DFT results

When F6FeFr2 (I4/mmm) is calculated with DFT-HSE06, the sizes of the largest moments within atomic spheres (Fe) is 3.26 μB. We ran r2SCAN+U on LaFeIrO6 (P312) (remark: without LO-TO splitting) and found that its top optical phonon is 723 cm⁻¹. When BaIn2O10Si3 (P21/m) (300 K) is calculated with DFT-r2SCAN, the lattice thermal conductivity within one 100 nm grain (a) is 2.5 W/(m K), the lattice thermal conductivity within one 100 nm grain (b) is 2.4 W/(m K) and the lattice thermal conductivity within one 100 nm grain (c) is 3.0 W/(m K). When CrS4SnTl (Pm) is calculated with r2SCAN+rVV10, the distance to the next valence band of its spin is 0.02 eV. When CdFe3(CO3)4 (P1) is calculated with r2SCAN+U, the nearest neighbours (C–O) is 1.28 Å, the nearest neighbours (Fe–O) is 2.06 Å and the nearest neighbours (Cd–O) is 2.34 Å. When LiLuNaS4Sb (P2/m) is calculated with revTPSS (remark: doubtful), the mean electron mass is 0.40 electron masses. When a neutral vacant N site (VN) in N3Sc2Zr2 (C2/m) is calculated with DFT-r2SCAN, the change of the net moment by a vacancy is 0.00 μB. We ran r2SCAN+U+rVV10 on O3-nickel dioxide (600 K) and found that its frequency below which heat is carried in 100 nm grains (50%) is 213 cm-1 and its frequency below which heat is carried in 100 nm grains (90%) is 382 cm-1. When γ0-lithium zinc silicate (600 K) is calculated with DFT-r2SCAN, the frequency below which heat is carried (50%) is 65 cm-1 and the frequency below which heat is carried (90%) is 147 cm-1. We ran DFT-r2SCAN on the Hf–S complex (HfAl–SN) in aluminum nitride and found that its transition level above valence band (+2/+1) is 3.26 eV and its transition level above valence band (+1/0) is 4.06 eV. We ran r2SCAN+rVV10 on GeTe(11-20) [R3m] deposited on Bi2O2Se(103) [I4/mmm] and found that its work of separation is 0.56 J/m² and its shortest distance across is 1.92 Å. When nickel gallate (P4122) is calculated with r2SCAN+U, the highest phonon frequency is 732 cm-1, the mean phonon frequency is 382 cm-1, the Debye temperature of the mean phonon frequency is 733 K, the widest phonon gap is 15 cm-1, the zero point energy is 71.1 meV/atom and the isochoric specific heat at 298 K is 0.496 J/(g K).